Computed values

| crystal | symmetry | system | functional | result |
|---|---|---|---|---|
| InCrF5 | Immm | - | HSE06 | size of the largest magnetic moment inside any chromium atomic sphere 3.10 μB |
| alpha-quartz silicon dioxide | - | P_Si–V_O | r2SCAN | (1+/0) CTL above the VBM 4.57 eV |
| monoclinic ClLaMgO5SmY | P21/c, monoclinic | - | a learned potential, on slabs that it relaxed and DFT didn't | average surface energy of the equilibrium crystal shape from slabs relaxed with a machine-learned potential rather than DFT 0.57 J/m^2; surface area share of the dominant form in the equilibrium morphology (slabs relaxed by ML potential, not DFT) 66 %; Wulff shape flatness (MLIP-relaxed slabs, no DFT relaxation) 3.71; equilibrium morphology elongation (slabs optimised with an ML potential, not with DFT) 1.06; equilibrium morphology sphericity (slabs optimised by ML potential, not by DFT) 0.67 |
| monoclinic As3Ca2Mg2 | C2/m, monoclinic | - | r2SCAN | K/μ 1.50; longitudinal speed of sound 5.26 km s⁻¹; vt 3.13 km s⁻¹; average acoustic velocity 3.46 km s⁻¹; Debye temperature 359 K; minimum lattice thermal conductivity 0.78 W/m-K |
| hexagonal BCo3MnY | P6/mmm, hexagonal | - | r2SCAN | bare plasma frequency ωpl 2.04 eV; √⟨v_F²⟩ 1.85 ×10⁵ m/s; ρλ 24.9 ×10⁻¹⁶ Ω m²; lowest Drude plasma frequency 2.00 eV; maximum plasma frequency 2.12 eV; resistivity–mean free path product along the best axis 23.6 ×10⁻¹⁶ Ω m² |
| TaV2Te6 | C2/m | - | r²SCAN+rVV10 | average volume per atom 27.5 Å3/atom |
| Al6Am4PoO12 | I-43m | - | r2SCAN | magnitude of ms(Am) with SOC 6.01 μB; total spin mag. moment incl. SO coupling 27.42 μB per formula unit |
| monoclinic Mo3S3Se2Te | Cm, monoclinic | - | SCAN0 | calculated minimum direct energy gap 2.652 eV |
| trigonal CaCu2Ga2Sc | P-3m1, trigonal | - | r2SCAN | ħω_p (intraband, unscreened) 4.43 eV; minimum principal-axis bare plasma energy ħω_p,min 3.70 eV; lowest plasmon energy ħω_pl 13.17 eV; fraction of incident sunlight absorbed by an opaque specimen 47 %; visible light transmittance of a 10 nm film 29 %; hyperbolic spectral bandwidth Δ(ħω) 0.02 eV |
| vanadium phosphide (10-10) [P63/mmc]/CuAl(001) [C2/m] interface | - | - | r²SCAN+rVV10 | W_sep 2.33 J/m^2; smallest cross-interface atomic separation 2.34 angstrom; contact potential difference 0.49 eV |
| β-LiPb | Pm-3m | - | r2SCAN | reflectance at 450 nm 95 %; reflectance at 550 nm 96 %; reflectance at 633 nm 97 %; reflectance at 650 nm 97 % |
| orthorhombic AgBa2Ge3 | Fddd, orthorhombic | - | r2SCAN | principal EFG component Vzz at the Ag site 15.7 ×10²¹ V/m²; electric field gradient asymmetry η at the silver nucleus 0.01 |